| Crystal | Space group | System | Functional | Wavenumber below which vibrational modes carry 50% of the heat current [cm⁻¹] | Wavenumber below which vibrational modes carry 90% of the heat current [cm⁻¹] |
|---|---|---|---|---|---|
| monoclinic Nb3Cs2O5Cl7 | C2/c, #15 | at 300 kelvin | r2SCAN+rVV10 | 199 | 727 |
| SiAs4Se8 | F-43m | at 300 K | r2SCAN+rVV10 | 26 | 81 |
| rhombohedral zinc hexafluorosilicate (ZnSiF6) | R-3, #148 | at 300 kelvin | r²SCAN | 60 | 168 |
| RhSbSe4 | C2/m | at 600 K | r2SCAN+rVV10 | 55 | 113 |